DFT results

vdW-DF2 run on triclinic K2B4O7 (space group No. 2) finished: cell volume V (52 atoms) = 646.4 Å³
SevenNet-l3i5 (machine-learned potential) run on Ir8Ge (space group I4/mmm) finished: cell volume V (18 atoms) = 262.5 Å³
DFT-r2SCAN run on rhombohedral aluminum nickel sulfide (Al3NiS6) (space group No. 148) finished: cell volume V (hexagonal axes) = 515.4 Å³, number of atoms in the cell = 30
r²SCAN+U run on triclinic cobalt chromium vanadium oxide (CoCrVO7) (space group No. 1) finished: cell volume V (10 atoms) = 132.5 Å³, volume per atom = 13.25 Å³
DFT-HSE06 run on cubic intermetallic Ca2ZnSn (space group No. 225) finished: cell volume V = 435.6 Å³, number of atoms in the cell = 16
DFT-r2SCAN run on TiCu3 (space group P4/nmm) finished: cell volume V = 102.7 Å³, number of formula units Z = 2
MACE-MPA-0 (machine-learned potential) run on monoclinic Ti3VC2N2 (space group No. 12) finished: cell volume V = 153.3 Å³, number of formula units Z = 2
DFT-PBE run on tetragonal intermetallic LiMgCd2 (space group No. 139) finished: cell volume V (Z = 4) = 324.6 Å³